F-43m AlAs(100)/C2/m Al2O3(100) stack | r2SCAN+rVV10 with HSE06 band edges | valence band step from Al2O3 to AlAs: 3.79 eV | conduction band step from Al2O3 to AlAs: -0.87 eV
I-42d MgGeP2(101) on F-43m ZnSe(110), fit 2 | r2SCAN+rVV10 with HSE06 band edges | valence band step from ZnSe to MgGeP2: 0.234 eV | conduction band step from ZnSe to MgGeP2: -0.0219 eV
Cc Cu2SiS3(010)/Cmc2_1 K2Se3(100) stack | r2SCAN+rVV10 with HSE06 band edges | valence band step from K2Se3 to Cu2SiS3: 0.71 eV | conduction band step from K2Se3 to Cu2SiS3: 1.74 eV
P63mc InN(10-10) on R-3m RbLuO2(0001) | r2SCAN+rVV10 with HSE06 band edges | valence band step from RbLuO2 to InN: -0.70 eV | conduction band step from RbLuO2 to InN: -5.18 eV
P2_1/c NdSe2(100)/F-43m GaAs(110) stack | r2SCAN+rVV10 with HSE06 band edges (remark: 4f levels left out) | valence band step from GaAs to NdSe2: -0.314 eV | conduction band step from GaAs to NdSe2: -1.18 eV
P63mc MgTe(11-20) on P4/nmm CaHBr(001) | r2SCAN+rVV10 with HSE06 band edges | valence band step from CaHBr to MgTe: 1.28 eV | conduction band step from CaHBr to MgTe: -0.76 eV
I-42d CaGeN2(110)/R-3m KYS2(0001) stack | r2SCAN+rVV10 with HSE06 band edges | valence band step from KYS2 to CaGeN2: 0.37 eV | conduction band step from KYS2 to CaGeN2: 1.13 eV
P-4m2 AlGaAs2(112) [zincblende (110)]/Pm-3m RbCaF3(110) stack | r2SCAN+rVV10 with HSE06 band edges | valence band step from RbCaF3 to AlGaAs2: 5.71 eV | conduction band step from RbCaF3 to AlGaAs2: -1.26 eV
R-3m Ba3P2O8(0001)/P-3m1 La2O2Se(0001) stack | r2SCAN+rVV10 with HSE06 band edges | valence band step from La2O2Se to Ba3P2O8: -2.25 eV | conduction band step from La2O2Se to Ba3P2O8: 1.55 eV
F-43m CuI(110) on P-4m2 InGaAs2(100) [zincblende (110)] | r2SCAN+rVV10 with dielectric-dependent hybrid r2SCAN band edges (remark: not checked against measurements) | valence band step from InGaAs2 to CuI: -0.51 eV | conduction band step from InGaAs2 to CuI: 1.83 eV
Pnma BeAl2O4(101)/C2/c LaNbO4(010) stack | r2SCAN+rVV10 with HSE06 band edges | valence band step from LaNbO4 to BeAl2O4: 0.78 eV | conduction band step from LaNbO4 to BeAl2O4: 3.92 eV
P-43m Cu3TaSe4(110)/Fd-3m Si(110) stack, coincidence cell 2 | r2SCAN+rVV10 with HSE06 band edges | valence band step from Si to Cu3TaSe4: -0.832 eV | conduction band step from Si to Cu3TaSe4: 0.447 eV
Fd-3m ZnRh2O4(110)/P-4m2 InGaAs2(100) [zincblende (110)] stack | r2SCAN+rVV10 with HSE06 band edges | valence band step from InGaAs2 to ZnRh2O4: -0.74 eV | conduction band step from InGaAs2 to ZnRh2O4: 1.63 eV
I4/mmm CaO2(001)/F-43m CuCl(100) stack | r2SCAN+rVV10 with HSE06 band edges | valence band step from CuCl to CaO2: -2.04 eV | conduction band step from CuCl to CaO2: 0.709 eV
P4_2/mnm ZnF2(100)/P4_2/ncm AuI(001) stack | r2SCAN+rVV10 with HSE06 band edges | valence band step from AuI to ZnF2: -5.24 eV | conduction band step from AuI to ZnF2: -1.19 eV
Cmcm BaPdS2(110)/P6_3/mmc WSe2(0001) stack, coincidence cell 2 | r2SCAN+rVV10 with HSE06 band edges | valence band step from WSe2 to BaPdS2: 0.483 eV | conduction band step from WSe2 to BaPdS2: 0.270 eV
F-43m CdTe(110)/F-43m InSb(110) stack | r2SCAN+rVV10 with HSE06 band edges | valence band step from InSb to CdTe: -0.737 eV; vs measured: the interface of InSb with CdTe: valence band offset = 0.87 eV (in size)
Pbcn BiVO4(010)/I4_1/a CaWO4(001) stack | r2SCAN+rVV10 with HSE06 band edges | valence band step from CaWO4 to BiVO4: 0.76 eV | conduction band step from CaWO4 to BiVO4: -1.27 eV
R-3m CuAlO2(01-12)/P2_12_12_1 BaGeO3(001) stack | r2SCAN+rVV10 with HSE06 band edges | valence band step from BaGeO3 to CuAlO2: 2.58 eV | conduction band step from BaGeO3 to CuAlO2: 0.57 eV
Pmc2_1 ScAlN2(010) [wurtzite (10-10)]/I4/mmm Ca4Sb2O(001) stack | r2SCAN+rVV10 with HSE06 band edges | valence band step from Ca4Sb2O to ScAlN2: -2.00 eV | conduction band step from Ca4Sb2O to ScAlN2: 0.841 eV
P6_3/mmc InSe(0001)/P3_121 BaZnO2(10-10) stack | r2SCAN+rVV10 with HSE06 band edges | valence band step from BaZnO2 to InSe: 0.39 eV | conduction band step from BaZnO2 to InSe: -2.47 eV
P63/mmc WSe2(0001) on P312 SrGeTeO6(0001) | r2SCAN+rVV10 with HSE06 band edges | valence band step from SrGeTeO6 to WSe2: 0.82 eV | conduction band step from SrGeTeO6 to WSe2: -3.01 eV
P-4m2 Si3Ge(112) [diamond structure (110)] on P43212 Cu2S(100) | r2SCAN+rVV10 with HSE06 band edges | valence band step from Cu2S to Si3Ge: 0.37 eV | conduction band step from Cu2S to Si3Ge: -0.12 eV
Fm-3m BaF2(110)/Pnma YF3(010) stack | r2SCAN+rVV10 with HSE06 band edges | valence band step from YF3 to BaF2: -0.0632 eV | conduction band step from YF3 to BaF2: -1.54 eV
P31c Si3N4(10-10)/Fm-3m Mg2Si(110) stack | r2SCAN+rVV10 with HSE06 band edges | valence band step from Mg2Si to Si3N4: -2.15 eV | conduction band step from Mg2Si to Si3N4: 3.46 eV
P-4m2 AlInAs2(001) [zincblende (100)]/I-42d MgGeAs2(001) stack | r2SCAN+rVV10 with dielectric-dependent hybrid r2SCAN band edges (remark: not checked against measurements) | valence band step from MgGeAs2 to AlInAs2: -0.03 eV | conduction band step from MgGeAs2 to AlInAs2: -0.12 eV
R-3 CaPtF6(11-20)/P4/nmm PbBrF(001) stack | r2SCAN+rVV10 with HSE06 band edges | valence band step from PbBrF to CaPtF6: -1.59 eV
R3m InSe(0001)/Pnma SrV2O6(001) stack | r2SCAN+rVV10 with HSE06 band edges | valence band step from SrV2O6 to InSe: 2.58 eV | conduction band step from SrV2O6 to InSe: -0.50 eV
Pnma SnS(100)/R-3m MgAl2Se4(0001) stack | r2SCAN+rVV10 with HSE06 band edges | valence band step from MgAl2Se4 to SnS: 0.77 eV
R-3m Ba3V2O8(0001)/P-3m1 MgAl2C2(0001) stack | r2SCAN+rVV10 with HSE06 band edges | valence band step from MgAl2C2 to Ba3V2O8: -4.56 eV | conduction band step from MgAl2C2 to Ba3V2O8: -1.75 eV
P-4m2 Ga2AsP(001) [zincblende (100)] on F-43m CuCl(100), fit 2 | HSE06 (remark: not checked against measurements) | valence band step from CuCl to Ga2AsP: -0.14 eV | conduction band step from CuCl to Ga2AsP: -0.73 eV
F-43m AlP(110)/F-43m ZnS(110) stack | r2SCAN+rVV10 | valence band step from ZnS to AlP: 0.59 eV